- Zn2Br3Cl (Pmm2): r2SCAN+rVV10 bulk modulus B 20 GPa